First-principles data

Formula & Symmetry & Method & Density [g/cm³] & Energy above competing phases [meV/atom] \\
\hline
NiF$_{3}$ & No. 148 & r²SCAN+U & 4.48 & -97 \\